Simulation summary

Task: estimate the r2SCAN meta-GGA result for YPtGe in Imm2.
Answer: bulk modulus 120 GPa